According to AMSET without the carriers' screening of phonons (r²SCAN's bands fitted to HSE06's, with spin-orbit coupling), GaGe2SbTe6 [P-31c] has a hole mobility at 600 K (AMSET) of 12 cm² V⁻¹ s⁻¹, an AMSET-predicted Seebeck coefficient α at n_h = 10¹⁹ cm⁻³ and T = 600 K of 514 μV/K, a hole drift mobility along the second-best axis at T = 600 K from AMSET of 13 cm² V⁻¹ s⁻¹, a hole POP scattering rate at 600 K (undoped crystal) of 137.7 per ps, a Fröhlich scattering fraction for holes in the impurity-free crystal at 600 K of 86 % and a thermoelectric power factor (PF) anisotropy ratio, best/worst axis, with hole doping optimized for the best axis (AMSET, T = 600 K) of 1.8. At the AMSET without the carriers' screening of phonons (r²SCAN's bands fitted to HSE06's, with spin-orbit coupling) level, chalcopyrite silver aluminium sulfide (temperature: 600, bands: hse06, carriers: holes, doping: 19) shows a hole mobility at 600 K (AMSET) of 2 cm² V⁻¹ s⁻¹, a hole drift mobility along the second-best axis at T = 600 K from AMSET of 2 cm² V⁻¹ s⁻¹, a Fröhlich scattering fraction for holes in the impurity-free crystal at 600 K of 88 %, a hole POP scattering rate at 600 K (undoped crystal) of 301.2 per ps, a hole mobility at p = 10¹⁹ cm⁻³ and 600 K (AMSET) of 2 cm² V⁻¹ s⁻¹ and an AMSET electrical conductivity at 600 K for a hole concentration of 10¹⁹ cm⁻³ of 3 S/cm.